Simulation summary

formula	space group	functional	remark	result
V6Ni16P7 (vanadium nickel phosphide)	Fm-3m	DFT-PBE	-	unit cell volume 1308 Å³; number of formula units Z 4; volume per atom 11.28 Å³
trigonal LiNbO3	-	BLYP	-	unit cell volume (hexagonal axes) 339.4 Å³; number of formula units Z 6
LiVO2(OH)2	C2/c	r2SCAN+rVV10	-	unit cell volume (Z = 4) 281.3 Å³
LaOH	R-3m	MACE-MPA-0 (machine-learned potential)	-	unit cell volume (hexagonal axes, Z = 6) 281.9 Å³
SrO (strontium oxide)	P63/mmc	PET-OMat-S+D3(BJ) (machine-learned potential)	-	unit cell volume (Z = 2) 67.63 Å³
IrPtO4 (iridium platinum oxide)	Cmmm	HSEsol	-	unit cell volume 124.5 Å³; number of formula units Z 2; volume per atom 10.37 Å³
C2H10CrN2O4	P212121	r2SCAN+U+rVV10	-	unit cell volume (Z = 4) 669.6 Å³; volume per atom 8.810 Å³
Zr-Ir-Cu compound ZrIr2Cu	P4/mmm	DFT (r2SCAN)	-	unit cell volume (Z = 1) 60.12 Å³; volume per atom 15.03 Å³
RbMgBO3	P213	DFT (r2SCAN)	-	unit cell volume 333.6 Å³; number of formula units Z 4
Fe2BP3O12	P63/m	revPBE+D3	D3 may have made this false	unit cell volume 422.6 Å³; number of formula units Z 2
La-Al compound La5Al8	Immm	DFT (r2SCAN)	-	unit cell volume 704.6 Å³; number of formula units Z 2
YAg	Pm-3m	DFT (r2SCAN)	-	unit cell volume 47.62 Å³; number of atoms in the cell 2
Ga2Sn2S5 (gallium tin sulfide)	Pna21	PBE+D3	-	unit cell volume 829.4 Å³; number of atoms in the cell 36
Rb-In-Sn compound RbIn2Sn2	I4/mmm	r2SCAN+rVV10	-	unit cell volume 318.7 Å³; number of atoms in the cell 10
RbTlIn2Cl4 (rubidium thallium indium chloride)	P2/m	DFT (LDA)	-	unit cell volume 243.7 Å³; number of atoms in the cell 8
La2AuCu	P4/mmm	PET-OMat-S (machine-learned potential)	-	unit cell volume 103.5 Å³; number of formula units Z 1; volume per atom 25.88 Å³